DFT-r2SCAN run on Ba5Pt2Ga2O5 in P4/nmm, no. 129, (112) slab finished: E_vac − E_F = 1.91 eV